DFT results

SevenNet-l3i5 (machine-learned potential) gives LiSrP (No. 187) a cell volume of 67.69 Å³ and a number of atoms in the cell of 3.